First-principles data

According to PBEsol, NiO [P3m1] has a unit cell volume of 106.5 Å³, a number of formula units Z of 5 and a volume per atom of 10.65 Å³.

At the MACE-MPA-0 (machine-learned potential) level, orthorhombic Pd3 Pt1 Ru2 Si3 [No. 38] shows a conventional cell volume of 255.4 Å³ and a number of formula units Z of 2.

According to LDA, cubic Al1 La1 Y1 Zn1 [No. 216] has a unit cell volume (16 atoms) of 376.5 Å³ and a volume per atom of 23.53 Å³.

According to r2SCAN+rVV10, tetragonal Ag1 Ge2 La1 Ru2 [No. 99] has a unit-cell volume (6 atoms) of 115.6 Å³.

At the HSEsol level, orthorhombic Ge1 Ti1 [No. 63] shows a volume of the conventional unit cell of 123.0 Å³ and a number of atoms in the cell of 8.

At the PBEsol level, L12 zirconium trialuminide shows a volume of the unit cell of 67.35 Å³ and a number of atoms in the cell of 4.

According to r2SCAN+rVV10, ferroelectric tin hypothiodiphosphate has a conventional cell volume of 467.0 Å³ and a number of formula units Z of 2.

According to PBEsol, cubic K2 Na1 P1 [No. 216] has a volume of the unit cell of 423.5 Å³, a number of atoms in the cell of 16 and a volume per atom of 26.47 Å³.

At the r2SCAN+rVV10 level, monoclinic Bi1 Ca2 Cl8 Tl1 [No. 10] shows a cell volume V (Z = 1) of 356.5 Å³.

According to PBEsol, Zn6Si2NF [Fm-3m] has a unit-cell volume of 576.5 Å³ and a number of atoms in the cell of 40.

According to rev-vdW-DF2, Hf2SnS4Te2 [P3m1] has a conventional cell volume (Z = 1) of 226.4 Å³ and a volume per atom of 25.16 Å³.

At the SevenNet-l3i5 (machine-learned potential) level, hexagonal Pt1 Se2 Zr6 [No. 189] shows a cell volume of 183.2 Å³ and a number of formula units Z of 1.

According to r2SCAN+U, LiFeF4 [P21/c] has a unit cell volume (Z = 2) of 130.6 Å³.

According to WC, monoclinic Co2 Hf1 Ni2 Si4 Zr1 [No. 12] has a unit cell volume (20 atoms) of 266.4 Å³.

At the SevenNet-0 (machine-learned potential) level, ReAlSn [I4mm] shows a conventional cell volume (Z = 2) of 99.69 Å³.

According to r²SCAN, orthorhombic Ca1 Pb1 Sr1 [No. 62] has a unit cell volume (Z = 4) of 428.8 Å³ and a volume per atom of 35.73 Å³.